Computed values

Crystal; Space group; System; Method; Remark; E_trap [eV]
ordered Mg0.25Cd0.5Zn0.25Se; I-4; self-trapped electron polaron; r²SCAN+rVV10; no self-trapped carrier was found; 0.00